r2SCAN+rVV10 run on NiCoTe4 [P2/m] (remark: metallic, and in good metals electrons carry most of the heat) finished: bulk over shear modulus = 2.22, longitudinal sound speed = 3.26 km/s, transverse sound speed = 1.73 km/s, mean sound speed = 1.93 km/s, Debye temperature = 203 K, minimum lattice thermal conductivity = 0.47 W/(m K)
r2SCAN+rVV10 run on Ba6S5F [C2/m] (remark: metallic, and in good metals electrons carry most of the heat) finished: bulk over shear modulus = 1.81, longitudinal sound speed = 4.11 km/s, transverse sound speed = 2.32 km/s, mean sound speed = 2.58 km/s, Debye temperature = 245 K, minimum lattice thermal conductivity = 0.50 W/(m K)